DFT results

PBEsol + spin-orbit coupling gives the Y-Au-Al compound YAuAl3 (I4mm, tetragonal) an electrical resistivity along the a axis at 300 K of 15 μΩ-cm and a resistivity parallel to c at 300 K of 31 μΩ-cm. PBEsol predicts that BrO6PdRb (P312, trigonal) (remark: without LO-TO splitting) has a top zone-centre optical mode of 651 1/cm. r2SCAN predicts that the Sr-Ca-La compound Sr6Ca2La (P-1, triclinic) has a total magnetic moment per atom of 0.03 μB per atom. r2SCAN+rVV10 gives a-Si-B-Zn-O (cation ratio Si:B:Zn = 63:22:15) (remark: a learned potential made the glass) a high-frequency relative permittivity (ε∞) of 2.30 and an ε(0) of 4.96. HSE06 predicts that magnesium aluminum oxide (MgAl10O16) (R3m, rhombohedral) has a theoretical bandgap of 6.57 eV. r2SCAN+rVV10 with HSE06 band edges predicts that F substituting for S in stannic sulfide (SnS2) (R-3m, rhombohedral) (direct coordinates 0 0 0.14, Wyckoff symbol 6c) (remark: further charges may be stable) has a number of singly occupied orbitals in the +1 charge state of 0.00 and a number of singly occupied orbitals in the 0 charge state of 1. r2SCAN predicts that the Y-Co-Al compound YCo4Al (P-6m2, hexagonal) has a stiffness coefficient c11 of 201 GPa, a stiffness coefficient c12 of 101 GPa, a stiffness coefficient c13 of 90.6 GPa, a stiffness coefficient c33 of 255 GPa and a stiffness coefficient c44 of 69.5 GPa. HSE06 gives rubidium nickel tribromide (RbNiBr3) (P63/mmc, hexagonal) a largest absolute integrated magnetization in any Ni atomic sphere of 1.64 μ_B. r2SCAN predicts that AsLa3O7 (C2/m, monoclinic) has a per-atom electron population of the occupied As(4p) states of 1.2, a DOS-weighted average of E − E_VBM over occupied As 4p states of -4.62 eV, a per-atom electron population of the occupied O(2p) states of 4.8 and a DOS-weighted average of E − E_VBM over occupied O 2p states of -1.63 eV. r2SCAN gives the La-Co-Ga-Sn compound La2CoGa4Sn2 (I4/mmm, tetragonal) a bulk modulus B0 of 70 GPa. r2SCAN+U gives lithium manganese iron oxide (LiMnFeO4) (Imma, orthorhombic) a mean phonon frequency ⟨ω⟩ for Li atoms of 395 1/cm, a mean phonon frequency ⟨ω⟩ for Mn atoms of 334 1/cm, a mean phonon frequency ⟨ω⟩ for Fe atoms of 246 1/cm and a mean phonon frequency ⟨ω⟩ for O atoms of 464 1/cm. r2SCAN predicts that the (112) facet of scandium manganese boride (ScMn2B2) (I4/mmm, tetragonal) has a work function φ of 4.55 eV. PBEsol gives ZrTa5C5 (C2/m) a bulk modulus B0 of 290 GPa. DD-RSH-CAM with spin-orbit coupling predicts that radium titanium oxide (RaTiO3) (R3m, rhombohedral) has a theoretical bandgap of 5.28 eV. r2SCAN gives the (100) surface of TmNi4Cd (F-43m) (ending in half a plane of Tm over 2 Ni) a γ_surf of 1.98 J/m². r2SCAN on a learned potential's paths gives Cu_i migration in copper niobium oxide (Cu2Nb8O21) (C2/m, monoclinic) (ion charge: 1, path: the easiest) an activation energy for migration of 0.18 eV. r2SCAN predicts that LuNiAl4 (Cmcm) has a plasma frequency of 4.50 eV, an rms band velocity at the Fermi level of 6.27 ×10⁵ m/s, a ρλ of 16.5 ×10⁻¹⁶ Ω m², a lowest Drude plasma frequency of 2.81 eV, a max. plasma freq. of 5.39 eV and a ρλ along the most favorable axis of 11.9 ×10⁻¹⁶ Ω m². r2SCAN predicts that ScSnF7 (P21) has a shear modulus of 38.5 GPa, a Young's modulus of elasticity of 87.1 GPa, a Poisson's ratio σ of 0.13, a mass density of 4.15 g cm⁻³, a bulk modulus (K) of 37.9 GPa and a universal elastic anisotropy index of 1.6. r2SCAN predicts that the Ni-Pt-Cu compound Ni2Pt8Cu (C2/m, monoclinic) has a partial DOS of Ni 3d states at EF per eV and Ni atom of 0.87, a partial DOS of Pt 5d states at EF per eV and Pt atom of 0.83 and a partial DOS of Cu 3d states at EF per eV and Cu atom of 0.26. PET-OMAD-S (machine-learned potential) predicts that the (110) facet of Ta-W-Mo compound TaW5Mo4 (P4/mmm, tetragonal) (t_film = 6.7 Å) has a γ_surf of 3.29 J/m². r2SCAN gives ceria (cerium(IV) oxide) ([001]–[110] shear strain: +4.5%) an energy relative to the unstrained structure of 4.693 meV atom⁻¹ and a shear component of the stress tensor of 2.493 GPa. r2SCAN gives NbW6Mo (P4/mmm) a density of states at the Fermi energy of 0.35 per eV per atom. r2SCAN predicts that yttrium titanium silicide (Y2TiSi2) (P4/mbm, tetragonal) has a stiffness coefficient c11 of 164 GPa, a stiffness coefficient c12 of 54.3 GPa, a stiffness coefficient c13 of 58.1 GPa, a stiffness coefficient c33 of 158 GPa, a stiffness coefficient c44 of 83.9 GPa and a stiffness coefficient c66 of 73.7 GPa. r2SCAN gives the Sr-Ag-Sn compound Sr2AgSn (P4/mmm, tetragonal) a per-atom electron population of the occupied Ag(4d) states of 9.9, a centroid of the occupied Ag 4d PDOS (EF = 0) of -4.62 eV, a per-atom electron population of the occupied Sn(5s) states of 1.7, a centroid of the occupied Sn 5s PDOS (EF = 0) of -6.85 eV, a per-atom electron population of the occupied Sn(5p) states of 3.9 and a centroid of the occupied Sn 5p PDOS (EF = 0) of -1.34 eV. r2SCAN gives the (001) surface of MoFe3Al8 (P4/mmm) a γ_surf of 1.38 J/m². HSE06 predicts that Ag2MnSb2Se6 (C2, monoclinic) (C2 ordering, 44% unlike pairs) (remark: doubtful: it includes the strain energy of another functional's geometry) has a ΔEf of -0.30 eV/atom. r2SCAN predicts that the Sc-Au compound ScAu2 (I4/mmm, tetragonal) has a Drude plasma energy of 4.6 eV, a ⟨v_F²⟩^(1/2) of 0.67 ×10⁶ m/s, a N(EF) for both spins of 0.33 per eV per atom, a total e–ph coupling constant of 0.18, a transport e-ph coupling strength (λtr) of 0.19 and a λtr-weighted median phonon energy of 11 meV. r2SCAN gives the Ni-Ir compound NiIr (R-3m, rhombohedral) an interband part of Im ε(ω) at a photon energy of 3 eV of 15 and an interband part of Im ε(ω) at a photon energy of 5 eV of 6.3. r2SCAN predicts that Br2Pd2Se (I-4m2, tetragonal) has a bulk modulus B0 of 21 GPa. HSE06 predicts that La on Hg's site in cinnabar (HgS) (P3221) has a transition level (+/−) above Ev of 2.17 eV and a transition level (+/−) below Ec of 0.13 eV. HSE06 gives an O-site vacancy in FO2Sb (Cc, monoclinic) (Wyckoff position 4a (0.07, 0.08, 0.75)) (remark: further charges may be stable) a transition level (2+/0) above Ev of 2.04 eV and a transition level (2+/0) below Ec of 1.19 eV. SCAN gives BaN2Si (I-42d, tetragonal) (+2.4% (110) biaxial strain) an energy relative to the unstrained structure of 7.552 meV atom⁻¹ and an average in-plane stress (tensile positive) of 3.502 GPa.